In2S3 (space group R-3c), electrons by HSE06 + SOC → Seebeck coefficient at 600 K (doping 1e+18 per cm³) -302 μV/K, Seebeck coefficient at 600 K (doping 1e+19 per cm³) -129 μV/K
Ce5Si3 (space group I4/mcm) by r²SCAN → volume 25 Å³ per atom
CaAuZn₂Si (space group I4mm) by r²SCAN → states at the Fermi level per eV per atom of its element (Ca 3d) 0.32, states at the Fermi level per eV per atom of its element (Au 5d) 0.060, states at the Fermi level per eV per atom of its element (Zn 3d) 0.008, states at the Fermi level per eV per atom of its element (Si 3p) 0.30
Mg₆SeSTe₄ (space group C2/m) by r²SCAN → formation energy -1.1 eV per atom
MoPt₅ (space group Cmmm) by r²SCAN → magnetisation 0.091 T, spin polarisation at Fermi level 4 %
LaHSe₂ (space group P2₁/m) by SevenNet-0 (machine-learned potential) (remark: without LO-TO splitting) → highest zone-center phonon 2367 cm⁻¹
Cu2FeGeS4 (space group I-42m) by r²SCAN → bulk over shear modulus 2.41, longitudinal sound speed 5.45 km/s, transverse sound speed 2.82 km/s, mean sound speed 3.15 km/s, Debye temperature 355 K, minimum lattice thermal conductivity 0.88 W/(m K)
KGdPdO₃ (space group C2/m) by r²SCAN → energy of the cheapest swap of two unlike atoms 1.50 eV